Computed values

We ran r²SCAN+rVV10 on TlDyS2 (R-3m) and found that its formation energy per atom is -1.74 eV per atom. When NiPd5Si3 (I-4m2) is calculated with r²SCAN+rVV10, the formation energy per atom is -0.56 eV per atom. We ran LAK on GaB3Sb3As (Pmm2) and found that its formation energy per atom is 0.21 eV per atom. We ran r2SCAN meta-GGA on YSc2AgN (P4/mmm) and found that its formation energy per atom is -0.95 eV per atom.